Simulation summary

[r2SCAN meta-GGA] Sr3LaCu2O8 (space group Amm2): shear modulus = 70.8 GPa, E-modulus = 181 GPa, Poisson's ratio ν = 0.28, density = 5.99 g cm⁻³, bulk modulus of elasticity = 134 GPa, universal anisotropy index A^U = 0.04
[r2SCAN+rVV10] BaMgBi2 (space group I4/mmm): shear modulus = 25.9 GPa, E-modulus = 62.4 GPa, Poisson's ratio ν = 0.20, density = 7.09 g cm⁻³, bulk modulus of elasticity = 34.2 GPa, universal anisotropy index A^U = 0.26
[r2SCAN meta-GGA] moganite (SiO2): shear modulus = 29 GPa, E-modulus = 64 GPa [expt.: SiO2 (amorphous, fused silica): Young's modulus 72 GPa (298 K); SiO2 (amorphous, glass): shear modulus 31 GPa]
[r2SCAN+rVV10] Ti5Te4 (space group I4/m): shear modulus = 30 GPa, E-modulus = 70 GPa
[r2SCAN meta-GGA] Sc3RhPtGa3Ge (space group P-6): shear modulus = 54.0 GPa, E-modulus = 141 GPa, Poisson's ratio ν = 0.31, density = 7.61 g cm⁻³, bulk modulus of elasticity = 121 GPa, universal anisotropy index A^U = 0.76
[r2SCAN meta-GGA] KVOF4 (space group P21/c): shear modulus = 11.1 GPa, E-modulus = 28.3 GPa, Poisson's ratio ν = 0.28, density = 3.00 g cm⁻³, bulk modulus of elasticity = 20.7 GPa, universal anisotropy index A^U = 0.79
[r2SCAN meta-GGA] InSb2S4I (space group C2/m): shear modulus = 17 GPa, E-modulus = 42 GPa
[r2SCAN meta-GGA] W4Mn (space group I4/m): shear modulus = 113 GPa, E-modulus = 295 GPa, Poisson's ratio ν = 0.30, density = 17.1 g cm⁻³, bulk modulus of elasticity = 251 GPa, universal anisotropy index A^U = 0.02
[r2SCAN meta-GGA] Sr2Pd4InSn (space group P-3m1): shear modulus = 26.0 GPa, E-modulus = 67.2 GPa, Poisson's ratio ν = 0.29, density = 7.24 g cm⁻³, bulk modulus of elasticity = 47.9 GPa, universal anisotropy index A^U = 1.2
[r2SCAN meta-GGA] MgPt7 (space group Fm-3m): shear modulus = 73 GPa, E-modulus = 199 GPa
[r2SCAN meta-GGA] LaNiRhSb2 (space group P4/nmm): shear modulus = 46.0 GPa, E-modulus = 121 GPa, Poisson's ratio ν = 0.32, density = 8.65 g cm⁻³, bulk modulus of elasticity = 111 GPa, universal anisotropy index A^U = 0.12
[r2SCAN meta-GGA] RbCaAu2As2 (space group P63/mmc): shear modulus = 22 GPa, E-modulus = 58 GPa
[r2SCAN+rVV10] La2MgCoBi (space group P4/mmm): shear modulus = 35.3 GPa, E-modulus = 88.0 GPa, Poisson's ratio ν = 0.24, density = 7.11 g cm⁻³, bulk modulus of elasticity = 57.3 GPa, universal anisotropy index A^U = 0.12
[r2SCAN meta-GGA] Ca3InP3 (space group Pnma): shear modulus = 33.2 GPa, E-modulus = 82.1 GPa, Poisson's ratio ν = 0.24, density = 3.22 g cm⁻³, bulk modulus of elasticity = 50.9 GPa, universal anisotropy index A^U = 0.23 [expt.: density 3.25 g/cm³ (orthorhombic, X-ray density)]
[r2SCAN meta-GGA] Sc2Ni2Ga3 (space group C2/m): shear modulus = 57.3 GPa, E-modulus = 148 GPa, Poisson's ratio ν = 0.29, density = 6.37 g cm⁻³, bulk modulus of elasticity = 117 GPa, universal anisotropy index A^U = 0.94
[r2SCAN meta-GGA] ordered Ba0.625Sr0.375 (space group Cmmm): shear modulus = 6.3 GPa, E-modulus = 15.4 GPa, Poisson's ratio ν = 0.23, density = 3.22 g cm⁻³, bulk modulus of elasticity = 9.5 GPa, universal anisotropy index A^U = 2.2
[r2SCAN meta-GGA] Ca6As2ON (space group P4/mmm): shear modulus = 45.2 GPa, E-modulus = 109 GPa, Poisson's ratio ν = 0.21, density = 3.35 g cm⁻³, bulk modulus of elasticity = 62.7 GPa, universal anisotropy index A^U = 0.00
[r2SCAN meta-GGA] La2ScZrO (space group P4/mmm): shear modulus = 45.7 GPa, E-modulus = 111 GPa, Poisson's ratio ν = 0.22, density = 5.99 g cm⁻³, bulk modulus of elasticity = 63.2 GPa, universal anisotropy index A^U = 0.24
[r2SCAN meta-GGA] MnCoB (space group Pnma): shear modulus = 129 GPa, E-modulus = 320 GPa
[r2SCAN meta-GGA] Sc3MgAu4 (space group R-3m): shear modulus = 40.9 GPa, E-modulus = 109 GPa, Poisson's ratio ν = 0.33, density = 10.4 g cm⁻³, bulk modulus of elasticity = 106 GPa, universal anisotropy index A^U = 0.32
[r2SCAN+U] V5O4(BO3)2 (space group P21212): shear modulus = 61.7 GPa, E-modulus = 163 GPa, Poisson's ratio ν = 0.32, density = 4.19 g cm⁻³, bulk modulus of elasticity = 148 GPa, universal anisotropy index A^U = 1.4
[r2SCAN+rVV10] PdCr2Te4 (space group Fd-3m): shear modulus = 13.0 GPa, E-modulus = 36.6 GPa, Poisson's ratio ν = 0.41, density = 6.76 g cm⁻³, bulk modulus of elasticity = 68.2 GPa, universal anisotropy index A^U = 1.1
[r2SCAN meta-GGA] PtAg2Zn5 (space group I4/mmm): shear modulus = 34.8 GPa, E-modulus = 95.5 GPa, Poisson's ratio ν = 0.37, density = 10.4 g cm⁻³, bulk modulus of elasticity = 124 GPa, universal anisotropy index A^U = 3.7
[r2SCAN+rVV10] Ba2AgScO4 (space group P4/mmm): shear modulus = 36 GPa, E-modulus = 96 GPa